Simulation summary

ordered In0.5Al0.5N [P3m1], +2.25% uniaxial strain along [1-100] | PBEsol (remark: doubtful) | static relative permittivity 11.2
RbSe [P-62m] | r2SCAN+rVV10 | static relative permittivity 5.4
GaInScN3 [P3m1], +1.5% uniaxial strain along [1-100] | PBE (remark: doubtful) | static relative permittivity 13.8
Ga2AlYN4 [Pm] | PBE | static relative permittivity 11.9
2H-SnS2 [P-3m1], -2.4% biaxial strain in the (0001) plane | PBE+D3(BJ) | static relative permittivity 14.3 [measured: unstrained SnS2 (P-3m1): static permittivity 17.8 (in the basal plane, infrared reflectivity)]
MgZnO2 [P3m1], +0.8% biaxial strain in the (0001) plane | PBE | static relative permittivity 8.0
ordered Ge1.5Si1.5N4 [C2], +0.8% uniaxial strain along [001] | PBEsol | static relative permittivity 10.7
GaN, +1% uniaxial strain along [1-100] | PBE | static relative permittivity 11.0 [measured: unstrained GaN (wurtzite, P63mc): static permittivity 9]
Al2CaS4 [I-4] | PBEsol | static relative permittivity 10.0
Hf2Lu3Cs3S10 [Cm] | r2SCAN+rVV10 | static relative permittivity 12.7
ErBiO3 [R3c] | r2SCAN | static relative permittivity 25.9
Ti3Al3Na4O12Cl [P-43n] | r2SCAN | static relative permittivity 5.4
K4BrCl3 [Pm-3m] | r2SCAN | static relative permittivity 5.0
RbCl3 [Pnma] | r2SCAN+rVV10 | static relative permittivity 6.9
Al3As2Sb [Imm2], +1% biaxial strain in the (001) plane | PBEsol (remark: doubtful) | static relative permittivity 12.5
LuBiB2O6 [R-3] | r2SCAN | static relative permittivity 18.7